Calculated properties

We ran DFT-r2SCAN on Ca₂SrTeO₆ (P2₁/c) and found that its average QTAIM charge of Sr is 1.61 e, its average QTAIM charge of Ca is 1.61 e, its average QTAIM charge of Te is 3.42 e and its average QTAIM charge of O is -1.37 e. We ran DFT-r2SCAN on HfMoSi (Pnma) and found that its K0 is 197 GPa. We ran DFT-r2SCAN on InPt₂Ca₂ (Immm) and found that its N_3d(EF) of Ca in states/(eV·Ca atom) is 0.24, its N_5d(EF) of Pt in states/(eV·Pt atom) is 0.20, its N_5s(EF) of In in states/(eV·In atom) is 0.054 and its N_5p(EF) of In in states/(eV·In atom) is 0.77. We ran r2SCANh on TaNbO5 (Cc) and found that its calculated band gap is 4.16 eV.